DFT results

LaCuNb2O7Cl (space group Pbam)
functional: r2SCAN+U
average La Bader charge: 2.18 e
average Cu Bader charge: 1.19 e
average Nb Bader charge: 2.86 e
average O Bader charge: -1.22 e
average Cl Bader charge: -0.57 e

RbInS2 (space group C2/c), (110) surface, ending in In over 2 S and S, from the bulk band edges
functional: r2SCAN+rVV10
surface ionization energy: 5.66 eV